{"formula": "Zr2Al4C5", "sg": "R-3m", "xc": "r²SCAN", "wavelength (dip in reflectance) [nm]": 460, "reflectance (dip in reflectance) [%]": 22}
{"formula": "La6IrAg2", "sg": "P21/c", "xc": "r²SCAN", "formation energy [eV/atom]": -0.3}